First-principles data

crystal & symmetry & functional & remark & result \\
\hline
HfPd₂Si₂ & #139 & LDA & - & unit cell volume 150.6 Å³; number of atoms in the cell 10; volume per atom 15.06 Å³ \\
Nb3Ru4Zn & R-3m & PET-OMat-S (machine-learned potential) & - & volume of the unit cell (hexagonal axes) 372.4 Å³; number of atoms in the cell 24 \\
CrMnO₆Si₂ & #15 & r2SCAN+U+rVV10 & - & unit-cell volume (Z = 4) 455.6 Å³ \\
Na2SnP2 & Pnma & r2SCAN+rVV10 & - & unit-cell volume 464.4 Å³; number of formula units Z 4; volume per atom 23.22 Å³ \\
BaCl₅La & #15 & r2SCAN+rVV10 & - & unit cell volume (Z = 4) 758.5 Å³; volume per atom 27.09 Å³ \\
AgCaPt₄ & #216 & PBEsol+U & - & unit cell volume (Z = 4) 418.6 Å³; volume per atom 17.44 Å³ \\
AuCuO₈Re₂ & #82 & r2SCAN & - & unit cell volume (24 atoms) 316.2 Å³; volume per atom 13.18 Å³ \\
CrMg₆ & #225 & HSE06 & not the ground state & unit cell volume 665.7 Å³; number of formula units Z 4 \\
HfMn₂O₆Ti & #146 & SevenNet-l3i5 (machine-learned potential) & - & unit-cell volume (hexagonal axes, 30 atoms) 351.1 Å³; volume per atom 11.70 Å³ \\
MoSb & #221 & PBE & - & unit cell volume (2 atoms) 36.68 Å³; volume per atom 18.34 Å³ \\
GeSn & #44 & SevenNet-l3i5 (machine-learned potential) & - & cell volume V 585.7 Å³; number of formula units Z 10; volume per atom 29.28 Å³ \\
CoRh₇W & #42 & MACE-MPA-0 (machine-learned potential) & - & cell volume (36 atoms) 507.0 Å³ \\